Calculations on the indium gallium nitride In2GaN3 in Immm with GGA-PBEsol yield a mean atomic volume of 11.6 Å³/atom.

With r²SCAN, we obtain for Na2BeF4 (sodium tetrafluoroberyllate) in Fddd a formation energy per atom of -3.25 eV/atom.